First-principles data

AlB2-type VB2 [P6/mmm], dilute Cu solute by r2SCAN → solution energy of Cu 1.28 eV, heat of solution of copper at its solubility limit 1.28 eV, volume change per Cu solute atom 1.4 Å3, change in heat of solution ΔH_sol on going from the elemental reference to saturation 0.00 eV
B1 N1 Zr4 [Imma, No. 74], Cu in dilute solid solution by r2SCAN → solution energy of Cu 1.72 eV, heat of solution of copper at its solubility limit 2.32 eV, volume change per Cu solute atom 6.5 Å3, change in heat of solution ΔH_sol on going from the elemental reference to saturation 0.60 eV